Computed values

Q: What does r²SCAN give for MgMoRh2 [P4/mmm]?
A: The L* is 83, the a* (CIELAB colour) is -3, the CIE b* is 2 and the CIELAB chroma is 3.

Task: estimate the HSE result for C6H5N3O3 [P2_1/c].
Answer: theoretical minimum direct band gap 3.81 eV and bandgap calculated with spin–orbit coupling (SOC) 3.81 eV

Q: What does HSE give for AcBrClF [R3m]?
A: The theoretical energy gap is 5.72 eV.

Q: What does r2SCAN+rVV10 give for SrZnAsF [P4/nmm]?
A: The crystallographic density Dx is 5.44 g/cm³, the energy relative to the most stable decomposition products is -25 meV atom⁻¹ and the E_coh per atom is 4.03 eV/atom.

Task: estimate the r2SCAN+rVV10 result for FrYZnSe3 [Cmcm].
Answer: Y 4d orbital occupancy per atom 1.8, Zn 3d orbital occupancy per atom 10, zinc 3d band centre (filled states only, valence band top at zero) -6.35 eV, Se 4p orbital occupancy per atom 5.0 and selenium 4p band centre (filled states only, valence band top at zero) -1.74 eV

Q: What does r²SCAN give for CaAg [Cmcm]?
A: The DOS at EF is 0.62 per eV per atom.

Q: What does r2SCAN+rVV10 give for the NbAs (001)/BaSnO3 (110) interface?
A: The shortest nearest-neighbour distance across the interface is 1.83 angstrom and the interface dipole (ID) is -0.165 eV.

Q: What does r2SCAN+D3(BJ) give for WMo2S4Te2 [Cm] (+2% uniaxial strain along [010])?
A: The V/N is 20.7 Å³ per atom.

Task: estimate the r²SCAN result for the ScCu2(211) surface [I4/mmm].
Answer: γ_surf 1.74 J m-2

Q: What does PET-OMAD-S (machine-learned potential) give for Ga2TeSSe [Cc]?
A: The Debye temperature from elastic constants is 199.0 K.

Q: What does PET-OMAD-S (machine-learned potential) give for ordered Na0.5Li0.5Mg2InSe4 [Pm]?
A: The V/N is 27.1 Å³ per atom.

Q: What does MACE-MPA-0 (machine-learned potential) give for PtNi2Si4 [R-3m] (at 3 GPa)?
A: The lowest optical-branch frequency at the BZ center (negative for an imaginary mode) is 81.18 cm^-1.

Q: What does r2SCAN+rVV10 with HSE06 band edges give for the point defect V(Cl) in tetragonal BiOCl [P4/nmm] (in the growth that favours it most) (remark: further charges may be stable)?
A: The defect formation energy at mid-gap is -0.20 eV.

Q: What does HSE06 + SOC give for valence-band holes in Ca5Ge2N6 [C2/c]?
A: The Seebeck coefficient (1e+18 cm⁻³ doping, 600 K) is 695 μV K⁻¹, the Seebeck coefficient (1e+19 cm⁻³ doping, 600 K) is 497 μV K⁻¹, the Seebeck coefficient (1e+20 cm⁻³ doping, 600 K) is 300 μV K⁻¹ and the Seebeck coefficient (1e+21 cm⁻³ doping, 600 K) is 120 μV K⁻¹.

Q: What does r²SCAN give for ReB2-type RuB2 [P63/mmc]?
A: The reflectivity (450 nm) is 41 %, the reflectivity (550 nm) is 48 %, the reflectivity (633 nm) is 48 % and the reflectivity (650 nm) is 48 %.

Task: estimate the r2SCAN+rVV10 result for Ba2BiTe [Cmcm].
Answer: DOS at EF 0.10 per eV per atom